Crystal, Symmetry, System, Method, Remark, Highest-frequency Γ mode without LO–TO splitting [cm⁻¹]
C15 NbCo2, Fd-3m, -, SevenNet-0 (machine-learned potential), without LO-TO splitting, 299
Cd2MgSe2Te, #156, -, DFT (r2SCAN), without LO-TO splitting, 302
Ba3Al2HfO8, #164, -, DFT (r2SCAN), has imaginary modes; without LO-TO splitting, 867
GeSiO4, #109, ε_biax = +3% in the (001) plane, DFT-PBEsol, without LO-TO splitting, 826
Heusler NbRu2Al, -, ε_biax = +0.5% in the (001) plane, hybrid DFT (HSE06), without LO-TO splitting, 312
Ni2As, #71, -, DFT-PBEsol, without LO-TO splitting, 284
MgBe2P2, #164, -, PET-OMat-S (machine-learned potential), without LO-TO splitting, 506
SrScAsO, #26, -, DFT (r2SCAN), has imaginary modes; without LO-TO splitting, 585
TbAl3(BO3)4, R32, -, DFT (r2SCAN), without LO-TO splitting, 1353
Sr2BN2I, #11, -, DFT (r2SCAN), without LO-TO splitting, 1751
YCuSb2, #129, -, DFT (r2SCAN), without LO-TO splitting, 174
CaY2Te2Se2, #10, -, r2SCAN+rVV10, without LO-TO splitting, 223
NiAl2, #225, -, DFT (LDA), without LO-TO splitting, 312
Rb2PdF6, #164, -, DFT (r2SCAN), without LO-TO splitting, 582
Fr2AsCl5, #107, -, DFT-PBEsol, without LO-TO splitting, 360
RuO4, #121, under an applied pressure of 3 GPa, r2SCAN+D3(BJ), without LO-TO splitting, 971
Cd4SnSe5, #139, "under uniaxial strain of +2% in the [110] direction, other dimensions fixed", PET-MAD-S 1.6 (machine-learned potential), without LO-TO splitting, 164
BiGa2Al(BO3)4, #5, -, DFT (r2SCAN), without LO-TO splitting, 1335
In3SbSe2, #71, under an applied pressure of 0.5 GPa, hybrid DFT (HSE06), without LO-TO splitting, 163
Ba2Zn3, Immm, -, MACE-MPA-0 (machine-learned potential), without LO-TO splitting, 173
Tl2PdHgCl6, C2/m, -, DFT (LDA), without LO-TO splitting, 351
CaLaAgGa, #216, -, DFT (r2SCAN), without LO-TO splitting, 168
Sb2Se5, #43, -, DFT-PBEsol, without LO-TO splitting, 262
cubic Na3SbSe4, I-43m, -, r2SCAN+rVV10, without LO-TO splitting, 255